First-principles data

La2Fe3ZnSb4 [P-4m2, No. 115] by MACE-MPA-0 (machine-learned potential) → heat of formation -0.36 eV/atom
monoclinic ZrO2 [P21/c], interstitial H, in the growth that favours it most by r²SCAN with HSE06 band edges → formation energy with the Fermi level at midgap 0.70 eV
La5CuBi3 [P6_3/mcm, No. 193], migration of the lanthanum interstitial, path: the easiest by r²SCAN+rVV10 on a learned potential's paths → migration energy barrier 0.65 eV
TiVW2 [F-43m, No. 216] by PBEsol (remark: without LO-TO splitting) → top zone-centre optical mode 280 1/cm
PtIn6Ge2O9 [Fm-3m, No. 225], hydrogen interstitial defect (H_i) by HSE06 → (+1/-1) charge transition level above the VBM 2.32 eV, (+1/-1) charge transition level below the CBM 0.23 eV
BaSrMgP2 [Cmc2_1, No. 36] by GW (G0W0 from r²SCAN) → calculated Eg (direct) 2.18 eV, VBM quasiparticle weight Z 0.75, spectral weight of the quasiparticle peak at the CBM 0.79, calculated band gap in the presence of spin-orbit coupling 1.98 eV, calculated smallest same-k valence-to-conduction gap with SOC 2.18 eV
TiAuAl [I4mm, No. 107] by PET-OMAD-S (machine-learned potential) → bulk modulus K 129 GPa
Fe2Ni9Cu [P4/mmm, No. 123] by r2SCAN → magnetization μ_0M (r2SCAN) 1.10 T, anisotropy field μ0H_A (self-consistent r2SCAN) -0.74 T, self-consistent r2SCAN energy-product limit 0 kJ/m³, hardness parameter κ from self-consistent r2SCAN calculations 0.00
TiZn3 [P6_3/mmc, No. 194], at the lattice parameters of ZrZn3 by r2SCAN → average distance from each atom to its closest neighbor 2.731 Å, mean bond length between the Ti site and its 12 nearest neighbours 2.844 Å
beta-K2SO4-type Tl2SeO4 by r2SCAN → Vzz at the Se nucleus 1.12 ×10²¹ V/m², EFG asymmetry (Se) 0.18
CdGe2 [R-3m, No. 166] by r2SCAN → mean atomic volume 22.5 Å3/atom
In2GaAlAs4 [R3m, No. 160] by r²SCAN+rVV10 → bulk modulus K 67 GPa
Rb4Zn9Sb14 [P23, No. 195] by HSE06 → magnetic moment 0.00 μ_B/atom
orthorhombic MoF6 by r2SCAN → ion-clamped dielectric constant (r²SCAN) 2.43
Mn2RhGe [F-43m] by r2SCAN → d ln M/d ln V 0.65, bulk modulus B 139 GPa
La3BiO6 [R-3, No. 148] by HSE06 → calculated Eg (direct) 3.97 eV